DFT results

| Formula | Space group | Case | Theory | Result |
|---|---|---|---|---|
| Ni4Ge3Si(10-1) slab | Pm, no. 6 | Ge termination above Ge and Ni and, on the other side, Ge termination above Si | r2SCAN | surface energy averaged over both terminations 1.56 J m⁻²; average isotropic surface stress (positive = tensile) 2.9 N/m |
| Co2NiB | C2 | C substituting for B, 1 in 8 | r2SCAN | near-Fermi-level density of states (DOS, window half-width ≈ 0.4 eV) 0.711 states/eV per atom; degree of spin polarisation around EF -49.97 %; total spin magnetic moment of the cell 25.58 μ_B; highest spin moment of any atom 1.745 μ_B |
| CuScSnS3 | P2_1/m, no. 11 | - | HSE06 | calculated VBM–CBM gap 1.58 eV |
| TmIrSn | P-62m | - | r2SCAN | bare Drude plasma energy 3.72 eV; minimum unscreened ħω_p over polarizations 2.97 eV; energy of the lowest-lying plasmon 15.95 eV; percentage of solar radiation absorbed by an opaque slab 51 %; visible transmittance T_vis at a film thickness of 10 nm 32 %; energy width ΔE of the hyperbolic window 0.00 eV |